First-principles data

Calculations on Ag3 Cl2 F1 in I4/mmm, tetragonal with DFT-r2SCAN yield a B0 of 51 GPa.

With r2SCAN+DMFT at 600 K with a fixed double counting, paramagnetic, we obtain for Al1 Mn1 Ru1 Ti1 in F-43m, cubic (double counting: fixed, bands: r2scan, kelvin: 600) a DMFT-calculated electronic gap of the paramagnet of 0.0 eV, a max. long-lived local moment mz (DMFT, PM phase) of 1.94 Bohr magnetons and a largest single-axis instantaneous local moment from dynamical mean-field theory of 2.56 Bohr magnetons.

Calculations on Bi1 O4 Re1 in Cmcm, orthorhombic with DFT-r2SCAN yield a crystal density of 9.57 g/cm³, a decomposition energy (negative if stable) of 3 meV per atom, an atomisation energy per atom of 5.11 eV atom⁻¹ and a DOS(EF) of 0.17 per eV per atom.

Calculations on botallackite (dicopper chloride trihydroxide) with r2SCAN+rVV10 yield a C44 of 20.5 GPa, a C55 of 16.0 GPa, a C66 of 31.5 GPa, a C15 of -0.7 GPa, a C25 of -0.2 GPa and a C35 of -3.6 GPa.

Calculations on NaPuBr6 in R-3 with r2SCAN+rVV10 yield a magnetic moment of 0.0 μB/atom.

Calculations on Cu1 Lu1 S2 in Pnma, orthorhombic with DFT-r2SCAN yield an average on-site IFC (Lu) of 135 N/m, an average on-site IFC (Cu) of 51 N/m and an average on-site IFC (S) of 130 N/m.

Calculations on a NaO (10-10)/BaHCl (001) heterostructure with r2SCAN+rVV10 with HSE06 band edges yield a band offset VBM(NaO) − VBM(BaHCl) of 0.00 eV and a band offset CBM(NaO) − CBM(BaHCl) of -0.46 eV.

Calculations on Cr1 O5 Y2 in Pnma, orthorhombic with r2SCAN+U yield a chromium electric field gradient (Vzz) of -9.19 ×10²¹ V/m², a (Vxx − Vyy)/Vzz at the Cr site of 0.79, an absolute value of eQV_zz/h at the chromium nucleus of 33.3 MHz and a position of the highest-frequency peak in the chromium NQR spectrum of 18.3 MHz.

Calculations on Mg3 N1 Sn1 in Pm-3m, cubic with DFT-r2SCAN yield an average QTAIM charge of Mg of 1.64 e, an average QTAIM charge of Sn of -2.41 e and an average QTAIM charge of N of -2.51 e.

With DFT-HSE06, we obtain for C11H17FN8O3 in P-1, triclinic a calculated bandgap of 3.9 eV.

With DFT (LDA), we obtain for a neutral N vacancy (site 2 of 5) in GaAl7N8 in Fmm2 (64-atom cell) a cell spin magnetic moment of 1 Bohr magnetons and a maximum local spin moment of 0.306 Bohr magnetons.

Calculations on O6 Pu1 Rb2 Tl3 in C2/m, monoclinic with DFT-r2SCAN yield an electron density-of-states effective mass of 1.8 m0, an effective density of states for electrons at room temperature of 5.9e+19 cm^-3, an energy separation to the next conduction band of the same spin of 0.03 eV, an energy of the opposite-spin conduction band minimum above the CBM of 0.13 eV, a hole effective mass of 1.2 m0 and a valence band DOS mass of 1.2 m0.

Calculations on CuScGeSe3 in Cmcm with DFT-r2SCAN yield a Se 4p orbital occupancy per atom of 4.6 and a mean energy of the filled selenium 4p states measured from the valence band edge of -3.23 eV.

With DFT-r2SCAN, we obtain for Han purple (BaCuSi2O6) in I41/acd, tetragonal a root-mean-square displacement of barium along the c axis at 298 K of 0.100 Å, a square root of the mean-square displacement (MSD) of Ba along an axis normal to c at 298 K of 0.104 Å, a root-mean-square displacement of copper along the c axis at 298 K of 0.092 Å, a square root of the mean-square displacement (MSD) of Cu along an axis normal to c at 298 K of 0.079 Å, a root-mean-square displacement of silicon along the c axis at 298 K of 0.098 Å and a square root of the mean-square displacement (MSD) of Si along an axis normal to c at 298 K of 0.071 Å.

With DFT-r2SCAN, we obtain for Hf1 Pd1 Zn1 Zr1 in P4mm, tetragonal an electronic DOS in a window of about ±0.2 eV centered on the Fermi energy of 0.835 states/eV per atom, a mean carrier speed at the Fermi energy of 3.110 10⁵ m/s, a ħω_p (directional average) of 3.907 eV, a ħω_p,ab of 3.900 eV, an unscreened plasma frequency along c of 3.923 eV and a ⟨ρλ⟩ (orientational average) of 12.40 10⁻¹⁶ Ω m².

With DFT-r2SCAN, we obtain for disilver chromate (Ag2CrO4) in Pnma, orthorhombic a C11 of 82.1 GPa, a C12 of 55.0 GPa, a C13 of 55.5 GPa, a C22 of 115 GPa, a C23 of 53.7 GPa and a C33 of 75.2 GPa.

Calculations on Al on the Zn site in ordered ZnTe0.5Se0.5 in R3m, rhombohedral (3a position (0, 0, 0), optimal growth conditions for forming this defect) with r2SCAN+rVV10 with HSE06 band edges yield a formation energy for EF in the middle of the band gap of 0.05 eV.

Calculations on the (100) surface of Nb3W in Pmma with DFT-r2SCAN yield a surface energy of 2.5 J/m^2.

Calculations on MnFe2Rh9 in P4/mmm with DFT-r2SCAN yield a minimum iron–rhodium bond distance d_min of 2.66 Å, a first-neighbor distance r(Rh–Rh) of 2.66 Å and a minimum manganese–rhodium bond distance d_min of 2.67 Å.

Calculations on Ga1 In1 O3 in Cmc21, orthorhombic (uniaxially strained by +1.5% along [100], zero transverse strain) with RS-DDH yield a calculated bandgap of 4.0 eV. Experimentally, unstrained Ga1 In1 O3 (β-Ga2O3 type, C2/m) has a band gap of 3.3 eV (approximate).

With DFT-HSE06, we obtain for Ag1 Na3 Pu2 S6 in C2/m, monoclinic a calculated bandgap of 1.1 eV.

With TM, we obtain for O4 Sc1 W1 in Cmmm, orthorhombic an E_f of -2.6 eV atom⁻¹.

Calculations on the (130) surface of CsHg3Bi in Cmcm with r2SCAN+rVV10 yield a WF of 3.5 eV.

With r2SCAN+rVV10, we obtain for Ba3 Ce1 Mn1 S6 in R-3c, rhombohedral an E_f of -2.2 eV atom⁻¹.